Calculated properties

1. cubic Ga4BiSb3 (gallium bismuth antimonide) [P-43m]: HSE06 (remark: doubtful: it includes the strain energy of another functional's geometry) mixing enthalpy with respect to F-43m GaSb and F-43m GaBi 5.699 meV per atom